Simulation summary

* Co3ZnS4 (P-4m2, No. 115): DFT-r2SCAN unit cell volume 146.6 Å³, number of atoms in the cell 8
* GaAl3O6 (R-3): DFT-HSE06 volume of the conventional unit cell (hexagonal axes, 60 atoms) 525.0 Å³
* ordered In0.4Ga0.6Sb0.4As0.6 (Imm2, No. 44): DFT-PBEsol unit-cell volume (20 atoms) 543.1 Å³
* RhRu (I4_1/amd, No. 141): r²SCAN+SOC cell volume V 108.9 Å³, number of formula units Z 4
* Al6PAs2Sb3 (P3m1, No. 156): SCAN+rVV10 unit cell volume (12 atoms) 305.2 Å³
* GaYN2 (P-4m2): TPSS unit-cell volume 59.34 Å³, number of formula units Z 1, volume per atom 14.84 Å³
* ordered Ga0.5Al0.5Sb (P-4m2, No. 115): DFT (LDA) volume of the unit cell 113.2 Å³, number of atoms in the cell 4, volume per atom 28.30 Å³
* ordered Au4Cu3In0.5Ga0.5 (Cmmm, No. 65): SevenNet-l3i5 (machine-learned potential) (remark: doubtful: it relaxed to a cell whose proportions differ from the given one's by over 8%) cell volume V 508.0 Å³, number of atoms in the cell 32
* tribarium silicate (P-43m, No. 215): TM unit cell volume 164.2 Å³, number of formula units Z 1
* GeSi8C (R3m): GFN1-xTB (tight binding) unit-cell volume (hexagonal axes) 598.8 Å³, number of formula units Z 3
* Tl2Al2P2SbAs (Pm): DFT-PBEsol cell volume V (8 atoms) 209.4 Å³
* ZrNa2Rb2S3Se (P1, No. 1): DFT-PBEsol unit-cell volume (Z = 1) 314.2 Å³, volume per atom 34.91 Å³